According to r²SCAN, tetragonal SnTiLaO₆ in I4̄ has a volume of the unit cell of 244.1 Å³ and a number of formula units Z of 2.